Calculated properties

Q: What does r²SCAN give for Ca2FeN2 (C2/m) (at 300 K)?
A: The third-order anharmonic force in classically sampled thermal configurations as a percent of the harmonic force is 18, the four-phonon scattering as a percentage of all scattering of heat-carrying phonons is 5 and the coherences' conductivity κC as a percentage of total lattice thermal conductivity is 3.

Q: What does r²SCAN give for CuBS2 (P21) (at 300 K)?
A: The third-order anharmonic force in classically sampled thermal configurations as a percent of the harmonic force is 18, the four-phonon scattering as a percentage of all scattering of heat-carrying phonons is 41 and the coherences' conductivity κC as a percentage of total lattice thermal conductivity is 6.

Task: estimate the r2SCAN+U result for CrLaO₄Sr (I4mm) (calculated at 600 K).
Answer: third-order anharmonic force in classically sampled thermal configurations as a percent of the harmonic force 18, four-phonon scattering as a percentage of all scattering of heat-carrying phonons 17 and coherences' conductivity κC as a percentage of total lattice thermal conductivity 17

Q: What does r²SCAN give for Mg₅MnSe₆ (C2/m) (calculated at 300 K)?
A: The third-order anharmonic force in classically sampled thermal configurations as a percent of the harmonic force is 21 and the four-phonon scattering as a percentage of all scattering of heat-carrying phonons is 15.

Q: What does r²SCAN give for verbeekite (palladium diselenide) (calculated at 600 K)?
A: The third-order anharmonic force in classically sampled thermal configurations as a percent of the harmonic force is 24, the four-phonon scattering as a percentage of all scattering of heat-carrying phonons is 14 and the coherences' conductivity κC as a percentage of total lattice thermal conductivity is 2.

Q: What does r²SCAN give for delafossite CuInO2 (R-3m) (at 600 K)?
A: The third-order anharmonic force in classically sampled thermal configurations as a percent of the harmonic force is 28, the four-phonon scattering as a percentage of all scattering of heat-carrying phonons is 19 and the coherences' conductivity κC as a percentage of total lattice thermal conductivity is 1.

Q: What does r2SCAN+rVV10 give for ZnAs2O4 (P21/c) (at 300 K)?
A: The third-order anharmonic force in classically sampled thermal configurations as a percent of the harmonic force is 16, the four-phonon scattering as a percentage of all scattering of heat-carrying phonons is 11 and the coherences' conductivity κC as a percentage of total lattice thermal conductivity is 7.

Task: estimate the r²SCAN result for Al₄BaO₇ (Pnma) (calculated at 600 K).
Answer: third-order anharmonic force in classically sampled thermal configurations as a percent of the harmonic force 21, four-phonon scattering as a percentage of all scattering of heat-carrying phonons 19 and coherences' conductivity κC as a percentage of total lattice thermal conductivity 55

Q: What does r²SCAN give for fcc Ir (Fm-3m) (at 600 K)?
A: The third-order anharmonic force in classically sampled thermal configurations as a percent of the harmonic force is 21, the four-phonon scattering as a percentage of all scattering of heat-carrying phonons is 48 and the coherences' conductivity κC as a percentage of total lattice thermal conductivity is 0.00.

Q: What does r²SCAN give for MgO₈Zn₇ (Cm) (calculated at 600 K)?
A: The third-order anharmonic force in classically sampled thermal configurations as a percent of the harmonic force is 30 and the four-phonon scattering as a percentage of all scattering of heat-carrying phonons is 19.

Task: estimate the r²SCAN result for CaO₆RhSr₂ (P2₁/c) (calculated at 600 K).
Answer: third-order anharmonic force in classically sampled thermal configurations as a percent of the harmonic force 23, four-phonon scattering as a percentage of all scattering of heat-carrying phonons 16 and coherences' conductivity κC as a percentage of total lattice thermal conductivity 37

Q: What does r²SCAN give for FePt2O6 (P-31m) (at 600 K)?
A: The third-order anharmonic force in classically sampled thermal configurations as a percent of the harmonic force is 18, the four-phonon scattering as a percentage of all scattering of heat-carrying phonons is 14 and the coherences' conductivity κC as a percentage of total lattice thermal conductivity is 7.

Q: What does r2SCAN+rVV10 give for As₂Sr₂Zn (Ibam) (calculated at 600 K)?
A: The third-order anharmonic force in classically sampled thermal configurations as a percent of the harmonic force is 28, the four-phonon scattering as a percentage of all scattering of heat-carrying phonons is 11 and the coherences' conductivity κC as a percentage of total lattice thermal conductivity is 18.

Q: What does r²SCAN give for Cl₃La₄NS₃ (P6₃mc) (calculated at 300 K)?
A: The third-order anharmonic force in classically sampled thermal configurations as a percent of the harmonic force is 16, the four-phonon scattering as a percentage of all scattering of heat-carrying phonons is 16 and the coherences' conductivity κC as a percentage of total lattice thermal conductivity is 26.

Q: What does r²SCAN give for CdCu₂S₃SiTe (Cm) (calculated at 300 K)?
A: The third-order anharmonic force in classically sampled thermal configurations as a percent of the harmonic force is 21, the four-phonon scattering as a percentage of all scattering of heat-carrying phonons is 14 and the coherences' conductivity κC as a percentage of total lattice thermal conductivity is 3.

Task: estimate the r2SCAN+rVV10 result for Ag₂GeTe₄Zn (I4̄) (calculated at 300 K).
Answer: third-order anharmonic force in classically sampled thermal configurations as a percent of the harmonic force 23, four-phonon scattering as a percentage of all scattering of heat-carrying phonons 27 and coherences' conductivity κC as a percentage of total lattice thermal conductivity 7

Q: What does r²SCAN give for Bi₂InO₆Sc (R3) (calculated at 300 K)?
A: The third-order anharmonic force in classically sampled thermal configurations as a percent of the harmonic force is 16, the four-phonon scattering as a percentage of all scattering of heat-carrying phonons is 14 and the coherences' conductivity κC as a percentage of total lattice thermal conductivity is 15.

Q: What does r²SCAN give for BIN₂Sr₂ (P2₁/m) (calculated at 600 K)?
A: The third-order anharmonic force in classically sampled thermal configurations as a percent of the harmonic force is 25.

Q: What does r2SCAN+U give for GdMnO3 (Pnma) (at 300 K)?
A: The third-order anharmonic force in classically sampled thermal configurations as a percent of the harmonic force is 15, the four-phonon scattering as a percentage of all scattering of heat-carrying phonons is 6 and the coherences' conductivity κC as a percentage of total lattice thermal conductivity is 7.

Q: What does r²SCAN give for Mg7Si8O22(O2) (C2/m) (at 600 K)?
A: The third-order anharmonic force in classically sampled thermal configurations as a percent of the harmonic force is 19, the four-phonon scattering as a percentage of all scattering of heat-carrying phonons is 20 and the coherences' conductivity κC as a percentage of total lattice thermal conductivity is 44.

Q: What does r²SCAN give for Ba₂CeO₆Pt (Fm3̄m) (calculated at 600 K)?
A: The third-order anharmonic force in classically sampled thermal configurations as a percent of the harmonic force is 20, the four-phonon scattering as a percentage of all scattering of heat-carrying phonons is 24 and the coherences' conductivity κC as a percentage of total lattice thermal conductivity is 17.

Q: What does r²SCAN give for H₄K₂Pd (I4/mmm) (calculated at 300 K)?
A: The third-order anharmonic force in classically sampled thermal configurations as a percent of the harmonic force is 24, the four-phonon scattering as a percentage of all scattering of heat-carrying phonons is 16 and the coherences' conductivity κC as a percentage of total lattice thermal conductivity is 7.

Q: What does r²SCAN give for Hf₃Si₂ (P4/mbm) (calculated at 600 K)?
A: The third-order anharmonic force in classically sampled thermal configurations as a percent of the harmonic force is 17, the four-phonon scattering as a percentage of all scattering of heat-carrying phonons is 22 and the coherences' conductivity κC as a percentage of total lattice thermal conductivity is 1.

Task: estimate the r²SCAN result for TlCuPO4 (C2/c) (at 600 K).
Answer: third-order anharmonic force in classically sampled thermal configurations as a percent of the harmonic force 21, four-phonon scattering as a percentage of all scattering of heat-carrying phonons 33 and coherences' conductivity κC as a percentage of total lattice thermal conductivity 51